Simulation summary

| formula | symmetry | case | method | remark | result |
|---|---|---|---|---|---|
| 2H-molybdenum disulphide | P63/mmc | I-for-S substitution | DD-RSH-CAM | - | (1+/0) donor level above the valence band 0.95 eV; donor ionization energy (1+/0) 0.52 eV; acceptor ionization energy (0/1−) 1.39 eV; (0/1−) acceptor level below the conduction band 0.09 eV |
| monoclinic Ta3SBr7 | Cm | F-for-Br substitution, at (0.18, 0.25, 0.27) on the 4b Wyckoff position | HSE06 | - | (1+/0) donor level above the valence band 0.14 eV; donor ionization energy (1+/0) 1.45 eV |
| ferroelectric orthorhombic hafnia | - | complex of the H interstitial and a F-for-O substitution | HSE06 | - | (2+/0) transition level above the valence band 3.82 eV; (2+/0) transition level below the conduction band 2.27 eV; (0/2−) transition level above the valence band 5.34 eV; (0/2−) transition level below the conduction band 0.75 eV |
| monoclinic gallium(III) oxide | - | complex of a N-for-O substitution and a Ca-for-Ga substitution | PBE0 | Ca_Ga–N_O(+1) has rearranged away from the named sites; the host may rearrange around Ca_Ga–N_O(+1) | (3+/1+) transition level above the valence band 1.56 eV; (1+/1−) transition level above the valence band 2.62 eV |
| cubic Ga7AlAs8 (gallium aluminum arsenide) | F-43m | Mg-for-Ga substitution, 24g (0.0, 0.25, 0.25) | HSE06 | - | acceptor ionization energy (0/1−) 0.04 eV; (0/1−) acceptor level below the conduction band 1.43 eV |
| olivine-type calcium thiosilicate | - | interstitial Si | HSE06 | - | acceptor ionization energy (0/1−) 2.95 eV; (0/1−) acceptor level below the conduction band 1.30 eV; (1−/2−) double acceptor level above the valence band 3.61 eV; (1−/2−) double acceptor level below the conduction band 0.64 eV |
| HfZrO4 | Pc | Al on Zr's site next to Sr on Hf's site, an ordered alloy | PBE0 | the host may rearrange around Al_Zr–Sr_Hf(0); the host may rearrange around Al_Zr–Sr_Hf(-1) | acceptor ionization energy (0/1−) 1.65 eV |
| cubic BGO | I-43d | interstitial Ge | DD-RSH-CAM | - | (2−/3−) triple acceptor level above the valence band 4.94 eV; (2−/3−) triple acceptor level below the conduction band 1.14 eV; (3−/4−) transition level above the valence band 5.53 eV; (3−/4−) transition level below the conduction band 0.56 eV |